| Formula | Symmetry | Case | Functional | Eb^BSE (lowest singlet exciton) [eV] | Splitting between the lowest singlet and the first non-dark singlet [meV] | ΔEST [meV] |
|---|---|---|---|---|---|---|
| TiGeO₄ | Cmmm, No. 65 | gap: HSE06 | the Bethe-Salpeter equation (on r2SCAN's bands) | 0.284 | 218 | 10.8 |